Computed values

Q: What does DFT-PBEsol give for AlIrHfMg (F$\bar{4}$3m, #216)?
A: The formation enthalpy is -0.63 eV/atom.

Q: What does DFT (r2SCAN) give for Ag$_4$PdCa (F$\bar{4}$3m, #216)?
A: The formation enthalpy is -0.19 eV/atom.

Task: estimate the DFT (r2SCAN) result for La2RhIrAs2O2 (P-4m2).
Answer: formation enthalpy -2.11 eV/atom

Task: estimate the r2SCAN+rVV10 result for leiteite zinc metaarsenite.
Answer: formation enthalpy -1.44 eV/atom

Task: estimate the GAM result for ZnCu$_4$La$_5$ (P4/mmm, #123) (remark: doubtful: it includes the strain energy of another functional's geometry).
Answer: formation enthalpy -0.06 eV/atom

Task: estimate the DFT (r2SCAN) result for Au$_2$Ni$_4$Si$_7$ (C2/m, #12).
Answer: formation enthalpy -0.33 eV/atom

Q: What does DFT (r2SCAN) give for Cu$_3$Pd$_2$La (P6/mmm, #191)?
A: The formation enthalpy is -0.44 eV/atom.

Q: What does DFT (r2SCAN) give for Al$_3$CuNiPtZr$_3$ (P$\bar{6}$, #174)?
A: The formation enthalpy is -0.78 eV/atom.

Q: What does MS1 give for WRh3 (P63/mmc) (remark: doubtful: it includes the strain energy of another functional's geometry)?
A: The formation enthalpy is -0.30 eV/atom.

Q: What does DFT (r2SCAN) give for Hf4MnSb2 (I4/mcm)?
A: The formation enthalpy is -0.47 eV/atom.

Q: What does PET-MAD-S 1.6 (machine-learned potential) give for In$_2$AlGaAs$_4$ (P2/m, #10)?
A: The formation enthalpy is -0.09 eV/atom.

Task: estimate the DFT (r2SCAN) result for Pt$_2$Sc$_3$Si$_4$ (C2/m, #12).
Answer: formation enthalpy -1.02 eV/atom

Q: What does r2SCAN+U give for copper oxyselenite (Cu$_2$O(SeO$_3$)) (P2$_1$3, #198)?
A: The formation enthalpy is -0.86 eV/atom.

Task: estimate the r2SCAN+U result for CeO$_2$H$_2$Cl (P2$_1$/m, #11).
Answer: formation enthalpy -2.35 eV/atom

Task: estimate the DFT (r2SCAN) result for Ga$_3$CoY$_3$ (C2/m, #12).
Answer: formation enthalpy -0.61 eV/atom

Q: What does r2SCAN+rVV10 give for Au4GaBi5 (C2/m)?
A: The formation enthalpy is 0.04 eV/atom.

Task: estimate the DFT (r2SCAN) result for VIrGe (F-43m).
Answer: formation enthalpy -0.56 eV/atom

Q: What does mBEEF give for KS$_3$ (C2, #5)?
A: The formation enthalpy is -0.61 eV/atom.

Q: What does optPBE-vdW give for Co$_3$NbTi$_2$ (Amm2, #38) (remark: doubtful: it includes the strain energy of another functional's geometry)?
A: The formation enthalpy is 0.06 eV/atom.

Q: What does DFT (r2SCAN) give for LaLiPH (P4/nmm, #129)?
A: The formation enthalpy is -1.14 eV/atom.

Task: estimate the rev-vdW-DF2 result for a sheet of TaSe2 (Cmce) (1 layer) (remark: doubtful: it includes the strain energy of another functional's geometry).
Answer: formation enthalpy -0.72 eV/atom

Q: What does DFT (r2SCAN) give for Cu$_4$La$_3$SrO$_{10}$ (Pm, #6)?
A: The formation enthalpy is -2.26 eV/atom.

Task: estimate the DFT (r2SCAN) result for NiCo$_6$Fe$_2$Lu$_3$ (R$\bar{3}$m, #166).
Answer: formation enthalpy -0.20 eV/atom

Task: estimate the r2SCAN+U result for CeLi$_2$NaCl$_6$ (R3, #146).
Answer: formation enthalpy -2.29 eV/atom

Task: estimate the rVV10 result for silver antimonate (AgSbO$_3$) (Fd$\bar{3}$m, #227).
Answer: formation enthalpy -1.06 eV/atom

Task: estimate the r2SCAN+rVV10 result for Ag2SnGeSe4 (Pmn21).
Answer: formation enthalpy -0.26 eV/atom

Task: estimate the DFT (r2SCAN) result for Zn$_2$HgSe$_2$I$_2$ (Fmm2, #42).
Answer: formation enthalpy -0.58 eV/atom

Task: estimate the DFT-PBEsol result for Sn$_5$STe$_4$ (R$\bar{3}$m, #166).
Answer: formation enthalpy -0.32 eV/atom

Task: estimate the DFT (r2SCAN) result for Zn$_{17}$HfMg (R3m, #160).
Answer: formation enthalpy -0.08 eV/atom

Task: estimate the vdW-DF-C09 result for Ru$_4$Ti$_3$Mg (R$\bar{3}$m, #166) (remark: doubtful: it includes the strain energy of another functional's geometry).
Answer: formation enthalpy -0.57 eV/atom

Q: What does DFT (r2SCAN) give for MgPdCm$_2$O$_6$ (P2$_1$/c, #14)?
A: The formation enthalpy is -2.58 eV/atom.

Q: What does DFT (r2SCAN) give for GaMgSc$_2$ (P4/mmm, #123)?
A: The formation enthalpy is -0.36 eV/atom.